DFT-r2SCAN gives Ni4PdGa3 intermetallic [P4/mmm] a volume of the unit cell of 96.92 Å³ and a number of formula units Z of 1. PET-OMAD-S (machine-learned potential) predicts that In2PSb [P3m1] has a volume of the unit cell of 119.0 Å³, a number of formula units Z of 1 and a volume per atom of 29.75 Å³. DFT-HSE06 gives Ga2STe2 [Imm2] a volume of the unit cell of 295.3 Å³, a number of atoms in the cell of 10 and a volume per atom of 29.53 Å³. HSE06+D3 predicts that Zn2In2S5 [R3m] has a volume of the unit cell (hexagonal axes) of 589.5 Å³, a number of formula units Z of 3 and a volume per atom of 21.83 Å³. r²SCAN+U predicts that chromium vanadium molybdenum oxide (Cr2VMoO8) [P1] has a volume of the unit cell (12 atoms) of 142.2 Å³. MS2 gives barium bismuth tantalum oxide (Ba2BiTaO6) [Pmm2] a volume of the unit cell of 175.6 Å³ and a number of formula units Z of 1. DFT-PBEsol gives InBi2AsTa4O16 [P1] a volume of the unit cell (24 atoms) of 307.7 Å³ and a volume per atom of 12.82 Å³. DFT-HSE06 predicts that Sc4Zr2Cr2ON [I4/mmm] (remark: doubtful) has a volume of the unit cell (Z = 2) of 352.4 Å³. DFT-r2SCAN gives cesium bismuth selenide (Cs3Bi7Se12) [Cm] a volume of the unit cell (Z = 2) of 1490 Å³. DFT-HSE06 predicts that ordered Mg0.5Cd0.5S [P4/mmm] has a volume of the unit cell of 76.35 Å³ and a number of atoms in the cell of 4. PET-OMat-S (machine-learned potential) gives ZrHfGa6 [P4/mmm] a volume of the unit cell of 139.6 Å³ and a number of formula units Z of 1. r²SCAN+rVV10 predicts that MgRh2Al intermetallic [P4/mmm] has a volume of the unit cell (4 atoms) of 55.18 Å³ and a volume per atom of 13.79 Å³. PET-MAD-S 1.6 (machine-learned potential) gives tungsten vanadium boride (W4VB6) [Cmmm] a volume of the unit cell (Z = 2) of 212.6 Å³ and a volume per atom of 9.665 Å³. DFT-PBEsol predicts that alpha-Rb2Te has a volume of the unit cell (Z = 4) of 537.5 Å³ and a volume per atom of 44.79 Å³. DFT-PBEsol predicts that AgCu2Al intermetallic [P4mm] has a volume of the unit cell (4 atoms) of 53.85 Å³ and a volume per atom of 13.46 Å³. r²SCAN+rVV10 predicts that CaCd2Sb2 [P-3m1] has a volume of the unit cell (Z = 1) of 142.1 Å³ and a volume per atom of 28.41 Å³. DFT-PBEsol gives sodium thallium indium bromide (Na2TlInBr4) [P2/m] a volume of the unit cell (8 atoms) of 243.1 Å³. r²SCAN+U predicts that RaMn2O(AsO4)2 [C2] has a volume of the unit cell of 418.9 Å³ and a number of atoms in the cell of 28. DFT (LDA) predicts that Heusler ScPd2Al [Fm-3m] has a volume of the unit cell (Z = 4) of 243.8 Å³. DFT-HSE06 gives potassium zinc selenide (K2ZnSe2) [Ibam] a volume of the unit cell of 598.1 Å³ and a number of formula units Z of 4. DFT-HSE06 predicts that silver selenide (AgSe) [C2/m] (remark: doubtful: it relaxed to a cell whose proportions differ from the given one's by over 8%) has a volume of the unit cell (8 atoms) of 186.9 Å³. DFT-PBEsol predicts that La3SiI5 [P-1] has a volume of the unit cell of 712.2 Å³ and a number of atoms in the cell of 18. DFT-PBE gives hafnium titanium zirconium oxide (HfTiZr2O8) [P-42m] a volume of the unit cell of 132.4 Å³ and a number of atoms in the cell of 12. DFT-PBE predicts that LiNbS3 [R3c] has a volume of the unit cell (hexagonal axes) of 590.0 Å³ and a number of atoms in the cell of 30. rev-vdW-DF2 gives Na3Hg2In3Te8 [P-4] a volume of the unit cell (16 atoms) of 618.7 Å³ and a volume per atom of 38.67 Å³. DFT-HSE06 predicts that Li2BaSiO4 [P63cm] has a volume of the unit cell of 602.9 Å³ and a number of formula units Z of 6. DFT-r2SCAN gives scandium nickel phosphide (Sc6Ni16P7) [Fm-3m] a volume of the unit cell (116 atoms) of 1405 Å³. DFT-r2SCAN gives lithium tantalum bismuth oxide (Li3Ta2BiO9) [P-3m1] a volume of the unit cell (Z = 1) of 190.5 Å³. DFT-PBEsol predicts that silver aluminum sulfide (Ag3AlS4) [Pmm2] has a volume of the unit cell of 168.4 Å³ and a number of atoms in the cell of 8. DFT-r2SCAN predicts that Sc13N15 [P4/nmm] has a volume of the unit cell (56 atoms) of 665.8 Å³ and a volume per atom of 11.89 Å³. DFT-r2SCAN gives Rh4PdPt8 intermetallic [C2/m] a volume of the unit cell of 386.6 Å³ and a number of formula units Z of 2. DFT-PBE predicts that PdS [P63/mmc] has a volume of the unit cell (4 atoms) of 65.89 Å³.